Within PET-OMAD-S (machine-learned potential), C₃Hf₂Nb in I4/mmm is found to have a unit cell volume of 141.4 Å³ and a number of formula units Z of 2.

Within GGA-PBEsol, ScAlTaNbO8 in Cm is found to have a unit cell volume of 304.9 Å³ and a number of formula units Z of 2.

Cs₃GaSn₄ in Pmmn was studied in r²SCAN, where its unit cell volume (16 atoms) equals 683.4 Å³.

Within PET-MAD-S 1.6 (machine-learned potential), AlCs₃F₆ in I4/m is found to have a unit cell volume (Z = 2) of 395.9 Å³.

Al₂B₂CrNb₃ in P3m1 was studied in PET-OMat-S (machine-learned potential), where its unit cell volume equals 116.1 Å³ and its number of atoms in the cell equals 8.

Within r2SCAN+D3(BJ), C₂H₆Hg₂O₆S₂ in C2/c is found to have a unit cell volume of 888.2 Å³ and a number of formula units Z of 4.

Within GGA-PBEsol, BiLi₂NbO₆ in P4/m is found to have a unit cell volume of 120.2 Å³ and a number of formula units Z of 1.

Within r2SCAN+D3(BJ), Nb₂Te in P4/nmm is found to have a unit cell volume (6 atoms) of 128.1 Å³.